{"compound": "LaPd2VO6", "space_group": "P-1", "method": "r²SCAN", "ρ [g/cm^3]": 5.78, "energy above the convex hull of competing phases [meV per atom]": 94, "cohesive energy Ec [eV per atom]": 5.50, "DOS at the Fermi level [per eV per atom]": 0.05}
{"compound": "YNiP (10-10) surface", "space_group": "P6_3/mmc", "system": "outermost layer a half layer of Y, subsurface NiP", "method": "r²SCAN", "half the trace of the surface stress tensor (tensile positive) [N/m]": -0.1}